Calculated properties

[r2SCAN+D3(BJ)] ZrS3 (P21/m): cell volume V (8 atoms) = 166.2 Å³
[DFT-PBE] stannite Cu2CdSnS4: cell volume V = 354.9 Å³, number of atoms in the cell = 16
[SevenNet-l3i5+D3(BJ) (machine-learned potential)] Mg3Sb2 (P-3m1): cell volume V = 127.5 Å³, number of atoms in the cell = 5
[DFT-PBE] 2H-AuAlO2 (P63/mmc): cell volume V = 91.84 Å³, number of atoms in the cell = 8
[PET-OMat-S (machine-learned potential)] NbW2CN2 (C2): cell volume V = 128.1 Å³, number of atoms in the cell = 12
[DFT (r2SCAN)] NiIrZnIn (F-43m): cell volume V = 232.2 Å³, number of formula units Z = 4
[SevenNet-0 (machine-learned potential)] In2BiSe4 (Imma): cell volume V (28 atoms) = 853.5 Å³
[DFT-PBEsol] B1 CaSe: cell volume V (Z = 4) = 202.9 Å³